r2SCAN+rVV10 shifted to the HSE06 gap run on C36H26N8 (space group P-1) finished: refractive index for 589 nm light polarised at an angle of 37° to the b-axis = 1.70, n (λ = 589 nm, E at 42° to c) = 2.09, refractive index for 589 nm light polarised at an angle of 55° to the b-axis = 2.48
r2SCAN + SOC run on ZnH4C4O4 (space group C2/c), p-type conduction (remark: The holes are so heavy that they may hop rather than move in bands, which the calculation assumes) finished: thermopower S with 1e+18 carriers/cm³ at 900 K = 907 μV/K, thermopower S with 1e+19 carriers/cm³ at 900 K = 709 μV/K, thermopower S with 1e+20 carriers/cm³ at 900 K = 510 μV/K, thermopower S with 1e+21 carriers/cm³ at 900 K = 312 μV/K
r2SCAN meta-GGA run on D019 Mn3Ge finished: Vzz(Mn) = -4.28 ×10²¹ V/m², (Vxx − Vyy)/Vzz at the Mn site = 0.17, absolute value of eQV_zz/h at the manganese nucleus = 34.1 MHz, max. NQR freq. (Mn) = 10.2 MHz, Vzz(Ge) = -1.04 ×10²¹ V/m², (Vxx − Vyy)/Vzz at the Ge site = 0.99
DFT (PBEsol) run on ordered Mg0.75Cd1.25C (space group P-43m) finished: heat of formation = 0.74 eV/atom
DFT (PBEsol) run on Cu2Co (space group P-3m1) finished: density of states N(E) averaged over approximately EF ± 0.2 eV = 1.024 states/eV per atom, spin polarization near the Fermi level = -66.61 %, elastic stiffness constant C11 = 308.6 GPa, elastic stiffness constant C12 = 139.0 GPa, elastic stiffness constant C13 = 85.89 GPa, elastic stiffness constant C33 = 375.6 GPa
rev-vdW-DF2 run on Zr3S3Se2Te (space group P3m1) finished: density = 4.928 g/cm^3, mean nearest-neighbour (NN) spacing = 2.664 Å, a = 3.644 Å, c-axis lattice parameter = 19.21 Å, average distance from the Zr site to its first coordination shell = 2.636 Å
r2SCAN meta-GGA run on UOsB4(110) surface (space group Cmmm), outermost layer 2 B, subsurface U finished: γ_surf = 2.78 J/m²
evGW0 from r2SCAN run on SrCd2As2 (space group P-3m1) finished: minimum direct band gap (evGW0) = 1.04 eV
r2SCAN meta-GGA run on Sc2Se2S (space group C2/m) finished: κ_lat along the a axis at 300 K from the phonon Boltzmann equation in r2SCAN = 4.50 W/mK, κph(300 K) parallel to b from the Peierls–Boltzmann equation at the r²SCAN level = 4.38 W/mK, lattice thermal conductivity along the c axis at 300 K (BTE, r2SCAN) = 3.91 W/mK, κ-weighted median phonon MFP (r2SCAN, BTE, 300 K) = 32.6 nm, direction-averaged phonon thermal conductivity of the isotopically pure crystal at 300 K from the Boltzmann transport equation with r2SCAN = 4.33 W/mK, four-phonon scattering rate of heat-carrying phonons normalized to their total rate at 300 K (Boltzmann equation, r2SCAN functional) = 4.6 %
r2SCAN+rVV10 run on C10H12S4 (space group P-1) finished: per-atom electron population of the occupied C(2p) states = 3.2, per-atom electron population of the occupied H(1s) states = 0.6, occupied H 1s band center relative to the valence band maximum = -6.70 eV, per-atom electron population of the occupied S(3p) states = 3.9, occupied S 3p band center relative to the valence band maximum = -5.17 eV
HSE06 hybrid DFT run on HgGe2O5 (space group P-1) finished: calculated band gap = 2.60 eV
r2SCAN with HSE06 band edges run on Ca2Pt3O8 (space group R-3m), Cl_O, Wyckoff position 6c at (0, 0, 0.1) (remark: further charges may be stable) finished: (+1/0) thermodynamic transition level above the valence band edge = 1.08 eV, (+1/0) thermodynamic transition level below the conduction band edge = 1.83 eV, (0/−1) thermodynamic transition level above the valence band edge = 1.77 eV, (0/−1) thermodynamic transition level below the conduction band edge = 1.14 eV
r2SCAN meta-GGA run on FeVSe3 (space group P1) finished: paramagnetic Curie temperature θp = -863 K
r2SCAN meta-GGA run on CoTi2Se4 (space group C2/m) finished: G = 48 GPa, Young's modulus = 117 GPa
r2SCAN+U+rVV10 run on C2H12F4N2O2V (space group P21) finished: volume per atom = 7.9 Å3/atom
r2SCAN+rVV10 run on C18H12ClN2O2Rh (space group P-1) finished: average net Bader charge per N atom = -1.34 e, average net Bader charge per H atom = 0.08 e, average net Bader charge per Rh atom = 0.60 e, average net Bader charge per C atom = 0.23 e, average net Bader charge per O atom = -1.20 e, average net Bader charge per Cl atom = -0.63 e
DFT (PBEsol) run on Pb3Sn3Se2Te4 (space group C2/m) finished: volume per atom = 30.6 Å3/atom
r2SCAN shifted to the HSE06 gap run on Sr6La2Al5Ta3O24 (space group R-3m) finished: photon energy at which the direct absorption coefficient reaches 1 μm⁻¹ = 5.43 eV, calculated onset–gap separation (E_onset − E_gap) = 0.39 eV, photon energy at which the direct absorption coefficient reaches 10 μm⁻¹ = 5.91 eV, absorption coefficient at 589 nm from direct transitions = 0.00 per μm, photovoltaic efficiency limit of a 0.5 μm film from direct optical transitions = 0.0 %
r2SCAN meta-GGA run on Ba3Pt2Au4 (space group C2/m) finished: heat of formation = -0.78 eV/atom
r2SCAN meta-GGA run on Mn6Ga5 (space group C2/m) finished: μ_0M_s = 0.44 T, spin polarisation at the Fermi level = -12 % [experiment: Mn1.2Ga (alloy, L10, P4/mmm): saturation magnetisation = 0.78 T (polycrystal, melt-spun and annealed ribbon)]
r2SCAN meta-GGA run on TaFe4Ag (space group F-43m) finished: Vzz(Ta) = 0.00 ×10²¹ V/m², Vzz(Fe) = -7.64 ×10²¹ V/m², (Vxx − Vyy)/Vzz at the Fe site = 0.00, Vzz(Ag) = 0.00 ×10²¹ V/m²
r2SCAN meta-GGA run on LuScIn4S8 (space group C2/m), -3% biaxial strain parallel to (010), zero out-of-plane strain finished: lowest optical-branch frequency at the BZ center (negative for an imaginary mode) = 49.75 cm⁻¹
HSE06 hybrid DFT run on K3Na3CuBr8 (space group C2/m) finished: calculated smallest valence-to-conduction band separation at the same k-point = 1.87 eV
r2SCAN+rVV10 run on AgAlSnTe4 (space group I-4), neutral Te vacancy, Te-rich finished: ΔEf = 1.82 eV